Compound, Space group, Method, Result
Fe₃Ti, "Cmcm, no. 63", r²SCAN, unit cell volume 200.0 Å³; number of formula units Z 4
C₇Mo₄Ti₃, "R3̄m, no. 166", r²SCAN, "unit cell volume (hexagonal axes, 42 atoms) 423.8 Å³"
C₁₆H₁₀CdN₄O₂, "P1̄, no. 2", rVV10, unit cell volume 333.9 Å³; number of atoms in the cell 33
Ca₇CdMg₄O₁₂, "P3m1, no. 156", PBE0, unit cell volume 292.3 Å³; number of atoms in the cell 24
Fe₇Ni₃, "C2/m, no. 12", MACE-MPA-0 (machine-learned potential), unit cell volume 231.4 Å³; number of atoms in the cell 20
Ag3In4Sn, Pm, GGA-PBEsol, unit cell volume (8 atoms) 177.8 Å³
LuAlCO, R-3m, SevenNet-l3i5+D3(BJ) (machine-learned potential), "unit cell volume (hexagonal axes, 24 atoms) 299.9 Å³"
La₂SbSe, "P4/mmm, no. 123", GGA-PBEsol, unit cell volume (4 atoms) 122.4 Å³
Mg4Hg2Te5S, P1, HSE, unit cell volume 388.0 Å³; number of atoms in the cell 12
LaRu₂Si₂, "I4/mmm, no. 139", r²SCAN, unit cell volume (10 atoms) 178.8 Å³
Si₂Sn, "Cm, no. 8", GGA-PBEsol, unit cell volume (Z = 8) 585.4 Å³
B2 YZn, Pm-3m, LDA, unit cell volume 41.79 Å³; number of atoms in the cell 2
Co₁₀MoTi, "R3̄, no. 148", EAM (force field), unit cell volume (hexagonal axes) 433.6 Å³; number of atoms in the cell 36
Be₂N₃P, "C222₁, no. 20", r²SCAN, unit cell volume 186.0 Å³; number of atoms in the cell 24
As₂BiP₃Sc₆, "C2/m, no. 12", r²SCAN, unit cell volume 495.1 Å³; number of atoms in the cell 24
IrRu₃Sr₈, "Pm3̄m, no. 221", PET-OMat-S (machine-learned potential), unit cell volume 386.1 Å³; number of formula units Z 1; volume per atom 32.17 Å³
Br₂Cl₃CuRb, "C2/c, no. 15", r2SCAN+rVV10, unit cell volume (28 atoms) 793.8 Å³
TiPtS4, P2/m, PBE+D3(BJ), unit cell volume (Z = 1) 109.0 Å³
W2C, P-31m, PET-OMAD-S (machine-learned potential), unit cell volume 111.2 Å³; number of formula units Z 3
AgCoF₆Fr₂, "Immm, no. 71", r2SCAN+U, unit cell volume (Z = 2) 353.2 Å³; volume per atom 17.66 Å³
Ca₂O₅Sc₂, "C2/m, no. 12", rigid-ion Morse (force field), unit cell volume (18 atoms) 232.9 Å³; volume per atom 12.94 Å³
K₂O₆ReU, "Fm3̄m, no. 225", r2SCAN+U, unit cell volume (Z = 4) 558.0 Å³
LiBa2Sr2Bi3O12, Fmmm, HSE, unit cell volume (Z = 4) 1188 Å³
Al₆AsP₄Sb, "Cm, no. 8", PET-MAD-S 1.6 (machine-learned potential), unit cell volume (24 atoms) 534.0 Å³